Calculated properties

[r2SCAN+rVV10 shifted to the HSE06 gap] triclinic SrBi5O9 (P1, No. 1): computed onset above band gap = 0.03 eV, onset of direct absorption at 10 per μm = 1.68 eV, direct absorption at 589 nm = 3.1 per μm, efficiency of an ideal solar cell 0.5 μm thick by direct absorption = 28.7 %
[r2SCAN shifted to the HSE06 gap] RbMg2Zn2P3 (R-3m): computed onset above band gap = 0.07 eV, onset of direct absorption at 10 per μm = 1.88 eV, direct absorption at 589 nm = 12 per μm, efficiency of an ideal solar cell 0.5 μm thick by direct absorption = 26.7 %
[r2SCAN shifted to the HSE06 gap] Sr4(CN2)N2 (Pnma): computed onset above band gap = 0.39 eV, onset of direct absorption at 10 per μm = 3.10 eV, direct absorption at 589 nm = 0.00 per μm, efficiency of an ideal solar cell 0.5 μm thick by direct absorption = 10.6 %
[r2SCAN shifted to the HSE06 gap] monoclinic nickel diphosphide: computed onset above band gap = 0.29 eV, onset of direct absorption at 10 per μm = 1.56 eV, direct absorption at 589 nm = 22 per μm, efficiency of an ideal solar cell 0.5 μm thick by direct absorption = 24.2 %
[r2SCAN+rVV10 shifted to the HSE06 gap] monoclinic Ca3DyBi3 (Cc, No. 9) (remark: 4f levels left out): computed onset above band gap = 0.32 eV, onset of direct absorption at 10 per μm = 1.50 eV, direct absorption at 589 nm = 35 per μm, efficiency of an ideal solar cell 0.5 μm thick by direct absorption = 20.6 %
[r2SCAN shifted to the HSE06 gap] orthorhombic RbEr2Cu3Se5 (Cmcm, No. 63) (remark: 4f levels left out): computed onset above band gap = 0.38 eV, onset of direct absorption at 10 per μm = 2.83 eV, direct absorption at 589 nm = 0.00 per μm, efficiency of an ideal solar cell 0.5 μm thick by direct absorption = 11.9 %
[r2SCAN+rVV10 shifted to the HSE06 gap] trigonal HgPdCl6 (P-31c, No. 163): computed onset above band gap = 0.10 eV, onset of direct absorption at 10 per μm = 2.94 eV, direct absorption at 589 nm = 0.00 per μm, efficiency of an ideal solar cell 0.5 μm thick by direct absorption = 14.2 %
[r2SCAN+rVV10 shifted to the HSE06 gap] triclinic GeTeSe (P1, No. 1): computed onset above band gap = 0.16 eV, direct absorption at 589 nm = 15 per μm, efficiency of an ideal solar cell 0.5 μm thick by direct absorption = 24.5 %
[r2SCAN+rVV10 shifted to the HSE06 gap] Er2CI2 (P-3m1) (remark: 4f levels left out): computed onset above band gap = 0.56 eV, onset of direct absorption at 10 per μm = 1.63 eV, direct absorption at 589 nm = 17 per μm, efficiency of an ideal solar cell 0.5 μm thick by direct absorption = 17.3 %
[r2SCAN shifted to the HSE06 gap] Li3GdAs2 (P-3m1): computed onset above band gap = 0.96 eV, onset of direct absorption at 10 per μm = 1.79 eV, direct absorption at 589 nm = 24 per μm, efficiency of an ideal solar cell 0.5 μm thick by direct absorption = 7.5 %
[r2SCAN+rVV10 shifted to the HSE06 gap] monoclinic AgCrP2Se6 (C2, No. 5): computed onset above band gap = 0.25 eV, onset of direct absorption at 10 per μm = 1.85 eV, direct absorption at 589 nm = 15 per μm, efficiency of an ideal solar cell 0.5 μm thick by direct absorption = 24.6 %
[r2SCAN+rVV10 shifted to the HSE06 gap] CrSiTe3 (R-3): computed onset above band gap = 0.48 eV, onset of direct absorption at 10 per μm = 1.51 eV, direct absorption at 589 nm = 21 per μm, efficiency of an ideal solar cell 0.5 μm thick by direct absorption = 19.0 %
[r2SCAN shifted to the HSE06 gap] Lu2Cu2O2SeS (P4mm): computed onset above band gap = 0.05 eV, onset of direct absorption at 10 per μm = 3.62 eV, direct absorption at 589 nm = 0.00 per μm, efficiency of an ideal solar cell 0.5 μm thick by direct absorption = 13.7 %
[r2SCAN+rVV10 shifted to the HSE06 gap] EuInCl3 (Cmcm): computed onset above band gap = 0.11 eV, onset of direct absorption at 10 per μm = 3.20 eV, direct absorption at 589 nm = 0.00 per μm, efficiency of an ideal solar cell 0.5 μm thick by direct absorption = 12.0 %
[r2SCAN+U shifted to the HSE06 gap] triclinic TiV15O24 (P1, No. 1): computed onset above band gap = 0.42 eV, direct absorption at 589 nm = 21 per μm, efficiency of an ideal solar cell 0.5 μm thick by direct absorption = 18.4 %
[r2SCAN shifted to the HSE06 gap] orthorhombic Ca2CuCoN2 (Pmmm, No. 47): computed onset above band gap = 0.00 eV, onset of direct absorption at 10 per μm = 1.48 eV, efficiency of an ideal solar cell 0.5 μm thick by direct absorption = 32.7 %
[r2SCAN shifted to the HSE06 gap] orthorhombic ScTaCo2Sb2 (Pmn21, No. 31): computed onset above band gap = 0.56 eV, onset of direct absorption at 10 per μm = 2.02 eV, direct absorption at 589 nm = 19 per μm, efficiency of an ideal solar cell 0.5 μm thick by direct absorption = 18.2 %
[r2SCAN shifted to the HSE06 gap] monoclinic LiNd2OsO6 (P21/c, No. 14) (remark: 4f levels left out): computed onset above band gap = 0.29 eV, onset of direct absorption at 10 per μm = 2.88 eV, direct absorption at 589 nm = 0.00 per μm, efficiency of an ideal solar cell 0.5 μm thick by direct absorption = 7.7 %
[r2SCAN shifted to the HSE06 gap] PdPtS2 (Pmna): computed onset above band gap = 0.17 eV, onset of direct absorption at 10 per μm = 2.25 eV, direct absorption at 589 nm = 2.6 per μm, efficiency of an ideal solar cell 0.5 μm thick by direct absorption = 26.7 %
[r2SCAN+rVV10 shifted to the HSE06 gap] tetragonal Ga2TeSe4 (I4/m, No. 87): computed onset above band gap = 0.34 eV, onset of direct absorption at 10 per μm = 2.69 eV, direct absorption at 589 nm = 0.00 per μm, efficiency of an ideal solar cell 0.5 μm thick by direct absorption = 10.1 %
[r2SCAN+U shifted to the HSE06 gap] monoclinic Mn5O8 (C2/m, No. 12): computed onset above band gap = 0.03 eV, onset of direct absorption at 10 per μm = 2.92 eV, direct absorption at 589 nm = 0.00 per μm, efficiency of an ideal solar cell 0.5 μm thick by direct absorption = 12.4 %
[r2SCAN+rVV10 shifted to the HSE06 gap] Rb4Au2AsP (Amm2): computed onset above band gap = 0.53 eV, onset of direct absorption at 10 per μm = 2.41 eV, direct absorption at 589 nm = 1.9 per μm, efficiency of an ideal solar cell 0.5 μm thick by direct absorption = 20.3 %
[r2SCAN+rVV10 shifted to the HSE06 gap] RbAuPSeS2 (C2/m): computed onset above band gap = 0.27 eV, onset of direct absorption at 10 per μm = 3.43 eV, direct absorption at 589 nm = 0.00 per μm, efficiency of an ideal solar cell 0.5 μm thick by direct absorption = 9.7 %
[r2SCAN+rVV10 shifted to the HSE06 gap] monoclinic Cs2TmNpSe4 (P2/m, No. 10) (remark: 4f levels left out): computed onset above band gap = 0.03 eV, onset of direct absorption at 10 per μm = 2.50 eV, direct absorption at 589 nm = 6.5 per μm, efficiency of an ideal solar cell 0.5 μm thick by direct absorption = 29.7 %
[r2SCAN+rVV10 shifted to the HSE06 gap] tetragonal K2HgSnSe4 (I-42m, No. 121): computed onset above band gap = 0.06 eV, onset of direct absorption at 10 per μm = 2.86 eV, direct absorption at 589 nm = 0.00 per μm, efficiency of an ideal solar cell 0.5 μm thick by direct absorption = 11.9 %
[r2SCAN+U shifted to the HSE06 gap] triclinic Mo2O2(PO4)(P2O7) (P-1, No. 2): computed onset above band gap = 1.26 eV, onset of direct absorption at 10 per μm = 3.17 eV, direct absorption at 589 nm = 0.00 per μm, efficiency of an ideal solar cell 0.5 μm thick by direct absorption = 11.4 %
[r2SCAN+rVV10 shifted to the HSE06 gap] trigonal Tl2PtAs2S6 (P-3, No. 147): computed onset above band gap = 0.44 eV, onset of direct absorption at 10 per μm = 2.13 eV, direct absorption at 589 nm = 8.1 per μm, efficiency of an ideal solar cell 0.5 μm thick by direct absorption = 17.6 %
[r2SCAN shifted to the HSE06 gap] monoclinic Sr2BiCuO6 (C2/m, No. 12): computed onset above band gap = 0.53 eV, onset of direct absorption at 10 per μm = 2.82 eV, direct absorption at 589 nm = 0.00 per μm, efficiency of an ideal solar cell 0.5 μm thick by direct absorption = 8.7 %
[r2SCAN+rVV10 shifted to the HSE06 gap] monoclinic CeS2Cl2 (C2/m, No. 12): computed onset above band gap = 0.17 eV, onset of direct absorption at 10 per μm = 1.96 eV, direct absorption at 589 nm = 16 per μm, efficiency of an ideal solar cell 0.5 μm thick by direct absorption = 25.1 %
[r2SCAN+rVV10 shifted to the HSE06 gap] monoclinic NbSeI3 (C2/c, No. 15): computed onset above band gap = 0.13 eV, onset of direct absorption at 10 per μm = 2.15 eV, direct absorption at 589 nm = 6.3 per μm, efficiency of an ideal solar cell 0.5 μm thick by direct absorption = 27.1 %
[r2SCAN+rVV10 shifted to the HSE06 gap] triclinic C28H20N6 (P-1, No. 2): computed onset above band gap = 0.16 eV, onset of direct absorption at 10 per μm = 4.16 eV, direct absorption at 589 nm = 0.00 per μm, efficiency of an ideal solar cell 0.5 μm thick by direct absorption = 5.2 %
[r2SCAN shifted to the HSE06 gap] K2CdPH (P21/m): computed onset above band gap = 0.24 eV, onset of direct absorption at 10 per μm = 2.89 eV, direct absorption at 589 nm = 0.037 per μm, efficiency of an ideal solar cell 0.5 μm thick by direct absorption = 15.7 %